{"compound": "Sr2TiPd4Sb3", "space_group": "P-4m2", "method": "r2SCAN", "Sb 5p orbital occupancy per atom": 3.9, "EF-referenced center of mass of the occupied Sb 5p partial DOS [eV]": -3.31}
{"compound": "Cu4 Ge2 Si2 Y3", "space_group": "Immm, #71", "method": "r2SCAN", "Y 4d orbital occupancy per atom": 2.2, "EF-referenced center of mass of the occupied Y 4d partial DOS [eV]": -2.70, "Cu 3d orbital occupancy per atom": 9.7, "EF-referenced center of mass of the occupied Cu 3d partial DOS [eV]": -3.34, "Ge 4s orbital occupancy per atom": 1.4, "EF-referenced center of mass of the occupied Ge 4s partial DOS [eV]": -8.94}
{"compound": "Ge2 S6 Sn1 Sr1", "space_group": "C2/c, #15", "method": "r2SCAN+rVV10", "S 3p orbital occupancy per atom": 4.7, "occupied S 3p band centre relative to the VBM [eV]": -2.42}
{"compound": "CaCoSi", "space_group": "P4/nmm", "method": "r2SCAN+rVV10", "Co 3d orbital occupancy per atom": 8.1, "EF-referenced center of mass of the occupied Co 3d partial DOS [eV]": -2.01, "Si 3p orbital occupancy per atom": 3.4, "EF-referenced center of mass of the occupied Si 3p partial DOS [eV]": -3.09}
{"compound": "hcp Pt", "space_group": "P6_3/mmc, #194", "method": "r2SCAN", "Pt 5d orbital occupancy per atom": 8.9, "EF-referenced center of mass of the occupied Pt 5d partial DOS [eV]": -3.33}
{"compound": "Ga2 In1 Sn2", "space_group": "I4/mmm, #139", "method": "r2SCAN", "Ga 4p orbital occupancy per atom": 2.1, "EF-referenced center of mass of the occupied Ga 4p partial DOS [eV]": -3.64, "Sn 5s orbital occupancy per atom": 1.4, "EF-referenced center of mass of the occupied Sn 5s partial DOS [eV]": -6.87, "Sn 5p orbital occupancy per atom": 2.3, "EF-referenced center of mass of the occupied Sn 5p partial DOS [eV]": -3.38}
{"compound": "Ga2 Y1 Zn4", "space_group": "Cmmm, #65", "method": "r2SCAN", "Ga 4p orbital occupancy per atom": 3.0, "EF-referenced center of mass of the occupied Ga 4p partial DOS [eV]": -3.45}
{"compound": "In1 Mo1 Rh6", "space_group": "P4/mmm, #123", "method": "r2SCAN", "Mo 4d orbital occupancy per atom": 5.0, "EF-referenced center of mass of the occupied Mo 4d partial DOS [eV]": -3.36, "Rh 4d orbital occupancy per atom": 8.2, "EF-referenced center of mass of the occupied Rh 4d partial DOS [eV]": -2.78, "In 5s orbital occupancy per atom": 1.1, "EF-referenced center of mass of the occupied In 5s partial DOS [eV]": -6.33}
{"compound": "Ir3 Ta1 Y2", "space_group": "P6_3/mmc, #194", "method": "r2SCAN", "Y 4d orbital occupancy per atom": 2.1, "EF-referenced center of mass of the occupied Y 4d partial DOS [eV]": -2.72, "Ta 5d orbital occupancy per atom": 3.9, "EF-referenced center of mass of the occupied Ta 5d partial DOS [eV]": -2.94, "Ir 5d orbital occupancy per atom": 7.9, "EF-referenced center of mass of the occupied Ir 5d partial DOS [eV]": -3.16}
{"compound": "Y8PtAu2", "space_group": "C2/m", "method": "r2SCAN", "Y 4d orbital occupancy per atom": 2.1, "EF-referenced center of mass of the occupied Y 4d partial DOS [eV]": -1.53, "Pt 5d orbital occupancy per atom": 8.9, "EF-referenced center of mass of the occupied Pt 5d partial DOS [eV]": -3.71, "Au 5d orbital occupancy per atom": 9.5, "EF-referenced center of mass of the occupied Au 5d partial DOS [eV]": -5.08}
{"compound": "Ba3 In1 O9 Ru2", "space_group": "P-3m1, #164", "method": "r2SCAN", "Ru 4d orbital occupancy per atom": 5.7, "EF-referenced center of mass of the occupied Ru 4d partial DOS [eV]": -4.34, "O 2p orbital occupancy per atom": 5.0, "EF-referenced center of mass of the occupied O 2p partial DOS [eV]": -3.59}
{"compound": "Sc2CrFeSi2C", "space_group": "Cm", "method": "r2SCAN", "Si 3p orbital occupancy per atom": 3.1, "EF-referenced center of mass of the occupied Si 3p partial DOS [eV]": -3.35, "C 2p orbital occupancy per atom": 3.3, "EF-referenced center of mass of the occupied C 2p partial DOS [eV]": -3.74}